| Compound | Symmetry | Functional | Frequency of the highest polar LO mode [cm^-1] |
|---|---|---|---|
| CsHoS₂ | P6₃/mmc | r²SCAN and r²SCAN+rVV10 | 295 |
| Li3TaO4 | Pmn21 | DFT (r2SCAN) | 859 |
| ZnBeSe₂ | Pna2₁ | DFT (r2SCAN) | 528 |
| KNaZnO₂ | C2/c | DFT (r2SCAN) | 557 |
| Hg₂GeSiP₄ | I-4 | DFT (r2SCAN) | 472 |
| TlTeF5 | Pnma | r²SCAN and r²SCAN+rVV10 | 598 |
| ScIn₃S₆ | R3 | DFT (r2SCAN) | 360 |
| LaY₃S₆ | P2₁/m | DFT (r2SCAN) | 359 |
| Rb₂CdO₂ | Pbcn | DFT (r2SCAN) | 462 |
| In(TeO₃)F | P2₁/c | r²SCAN and r²SCAN+rVV10 | 734 |
| Na₁₄Mn₂O₉ | P-3 | r²SCAN+U and HSE06 | 506 |
| SrGa2O4 | P21/c | DFT (r2SCAN) | 783 |
| MoOF | P3m1 | r²SCAN+U+rVV10 and HSE06 | 648 |
| TaOF₃ | Cmcm | r²SCAN and r²SCAN+rVV10 | 1060 |
| TlFeSe₂ | C2/m | r²SCAN+rVV10 and HSE06 | 300 |
| In₃SeF₇ | P3m1 | r²SCAN and r²SCAN+rVV10 | 519 |
| HgCdTe₂ | Cm | r²SCAN and r²SCAN+rVV10 | 157 |
| SrCa₄Te₅ | I4/mmm | r²SCAN and r²SCAN+rVV10 | 222 |
| HgP₂ | Pna2₁ | DFT (r2SCAN) | 464 |
| MgMo2O2(PO4)2 | P1 | r²SCAN+U and HSE06 | 1209 |
| Co(VO)₂(PO₄)₂·4H₂O | P-1 | r²SCAN+U and HSE06 | 3598 |
| MgCd₄Te₅ | I-4m2 | r²SCAN and r²SCAN+rVV10 | 281 |
| SeS | P2₁2₁2₁ | r²SCAN and r²SCAN+rVV10 | 393 |
| Ba2BiFeS5 | Pnma | r²SCAN+rVV10 and HSE06 | 403 |